Calculated properties

Compound; Space group; System; Functional; Remark; Result
fluorite-type SrCl2; Fm-3m; -0.8% uniaxial strain along [110]; PBEsol+D3(BJ); -; lowest optical phonon frequency at Γ (imaginary shown as negative) 152.3 cm-1
Ba2LaRuO6; R-3; -; r2SCAN; -; "average on-site harmonic force constant for barium 77 N/m; average on-site harmonic force constant for lanthanum 221 N/m; average on-site harmonic force constant for ruthenium 526 N/m; average on-site harmonic force constant for oxygen 147 N/m"
SrSnS2; P21/m; (100) surface, 4.2 Å thick layer; HSE06; -; calculated min. direct gap 2.786 eV
TiTaFeCo; F-43m; neutral Ta antisite on the Fe site (TaFe), supercell of 32 atoms; OFR2; -; "average DOS within approximately ±0.4 eV of the Fermi level 0.708 states/eV per atom; spin polarisation of the electronic states near the Fermi level 53.24 %; largest single-site spin moment (m_max) 1.158 Bohr magnetons"
Lu7MgAl7SiO24; P1; -; r2SCAN; -; incompressibility 221 GPa
LaRh2Ga2; P4/nmm; (100) surface, LaRh2Ga2 termination above LaRh2Ga2; r2SCAN; -; outward shift δz of outer La atoms with respect to mid-slab -0.20 Å
PdSeO3; P21/m; -; r²SCAN+rVV10; -; "NN Se–O separation 1.69 Å; NN Pd–O separation 2.01 Å"
Sr3SiO5(110) with a Nb2O5(100) overlayer; -; -; r²SCAN+rVV10; -; "W_sep 1.62 J/m²; shortest nearest-neighbour distance across the interface 1.87 Å; potential step due to the interface dipole 2.67 eV"
Zr9Pt11; I4/m; (100) surface, ZrPt (out of ZrPt3) termination above Zr and, on the other side, 2 Pt (out of ZrPt3) termination above Zr; r2SCAN; -; "averaged surface energy E_surf 1.87 J/m²; tensile surface stress averaged over both faces and all in-plane directions 1.5 N/m"
RbTlCo2Br8; P-1; -; HSE06; -; "calculated minimum direct band gap 1.75 eV; calculated E_gap with SO coupling 1.73 eV"
α-Ga4GeO8; -; Ga interstitial (Ga_i); r²SCAN with HSE06 band edges; further charges may be stable; "transition level ε(3+/+) measured from the VBM 2.91 eV; transition level ε(3+/+) measured down from the CBM 1.34 eV"
GaCrAsO6; P42nm; -; r²SCAN+U and HSE06; has imaginary modes; "optical dielectric constant 5.46; refractive index n 2.34; birefringence magnitude 0.066; reflectance R (hν < Eg) 0.161; electronic polarizability αe 12.1 Å³ per formula unit; largest ωLO among the polar modes 836 cm-1"